Simulation summary

With r²SCAN, we obtain for Ca3C3Cl2 in Cmcm (remark: has imaginary modes) a most imaginary phonon frequency of -31 cm-1 and a highest phonon frequency of 1784 cm-1.
With r2SCAN+rVV10, we obtain for SrSn2Se3 in Immm (remark: has imaginary modes) a most imaginary phonon frequency of -54 cm-1, a highest phonon frequency of 186 cm-1 and a highest longitudinal phonon frequency at gamma of 186 cm-1.
With r2SCAN+U, we obtain for Cu2V6O15 in P-1 (remark: has imaginary modes) a most imaginary phonon frequency of -523 cm-1.
Calculations on BiMg2O2(AsO4) in Cmcm with r²SCAN (remark: has imaginary modes) yield a most imaginary phonon frequency of -59 cm-1, a highest phonon frequency of 972 cm-1 and a highest longitudinal phonon frequency at gamma of 965 cm-1.
Calculations on Ag6SeF12 in R-3 with r²SCAN (remark: has imaginary modes) yield a most imaginary phonon frequency of -132 cm-1.
With r²SCAN, we obtain for Sr2LaGaO5 in Fmmm (remark: has imaginary modes) a most imaginary phonon frequency of -99 cm-1, a highest phonon frequency of 740 cm-1 and a highest longitudinal phonon frequency at gamma of 740 cm-1.
With r²SCAN, we obtain for TlH5P2O8 in C2/c (remark: has imaginary modes) a most imaginary phonon frequency of -422 cm-1 and a highest phonon frequency of 3095 cm-1.
Calculations on tetragonal Mn2B with r²SCAN (remark: has imaginary modes) yield a most imaginary phonon frequency of -67 cm-1 and a highest phonon frequency of 620 cm-1.
With r2SCAN+rVV10, we obtain for Ba5As3 in P6_3/mcm (remark: has imaginary modes) a most imaginary phonon frequency of -24 cm-1.
Calculations on TaSbO4 in Pnna with r²SCAN (remark: has imaginary modes) yield a most imaginary phonon frequency of -36 cm-1 and a highest phonon frequency of 939 cm-1.
Calculations on Bi2MgCrO6 in P-1 with r2SCAN+U (remark: has imaginary modes) yield a most imaginary phonon frequency of -80 cm-1.